Computed values

According to DFT-r2SCAN, PdZnIn4 (space group P4/mmm) has a shear modulus of 27.0 GPa, a Young's modulus of 71.3 GPa, a Poisson ratio of 0.32, a density of 7.82 g/cm³, a hydrostatic bulk modulus of 65.9 GPa and a universal anisotropy index of 0.09.

According to r2SCAN+U, RbCuO2 (space group Cmcm) has a shear modulus of 16 GPa and a Young's modulus of 42 GPa.

At the r2SCAN+rVV10 level, Y3Ag3TiSe8 (space group R-3m) shows a shear modulus of 18.5 GPa, a Young's modulus of 50.2 GPa, a Poisson ratio of 0.36, a density of 5.73 g/cm³, a hydrostatic bulk modulus of 57.8 GPa and a universal anisotropy index of 2.4.

At the DFT-r2SCAN level, ZrRuO4 (space group P21212) shows a shear modulus of 79 GPa and a Young's modulus of 213 GPa.

At the DFT-r2SCAN level, ScCrRu4Ga2 (space group P4/mmm) shows a shear modulus of 93.0 GPa, a Young's modulus of 245 GPa, a Poisson ratio of 0.32, a density of 9.55 g/cm³, a hydrostatic bulk modulus of 221 GPa and a universal anisotropy index of 0.05.

At the DFT-r2SCAN level, KCu4S3 (space group P4/mmm) shows a shear modulus of 21 GPa and a Young's modulus of 57 GPa.

According to DFT-r2SCAN, Mg2Cu6Ga5 (space group Pm-3) has a shear modulus of 53.7 GPa, a Young's modulus of 138 GPa, a Poisson ratio of 0.29, a density of 7.03 g/cm³, a hydrostatic bulk modulus of 108 GPa and a universal anisotropy index of 0.00.

According to r2SCAN+rVV10, Ge3Se5F2 (space group P-1) has a shear modulus of 9 GPa and a Young's modulus of 23 GPa.

According to r2SCAN+U, MgCo3FeO8 (space group C2/m) has a shear modulus of 70.2 GPa, a Young's modulus of 176 GPa, a Poisson ratio of 0.25, a density of 4.69 g/cm³, a hydrostatic bulk modulus of 104 GPa and a universal anisotropy index of 1.3.

According to DFT-r2SCAN, Ti3Ni4P4 (space group Pm) has a shear modulus of 98.4 GPa, a Young's modulus of 249 GPa, a Poisson ratio of 0.27, a density of 5.80 g/cm³, a hydrostatic bulk modulus of 176 GPa and a universal anisotropy index of 0.11.

At the DFT-r2SCAN level, Sr2Pt3Sn (space group R-3m) shows a shear modulus of 39.9 GPa, a Young's modulus of 106 GPa, a Poisson ratio of 0.33, a density of 11.4 g/cm³, a hydrostatic bulk modulus of 105 GPa and a universal anisotropy index of 0.54.

According to DFT-r2SCAN, Ho3N2 (space group P-3m1) has a shear modulus of 60 GPa and a Young's modulus of 151 GPa.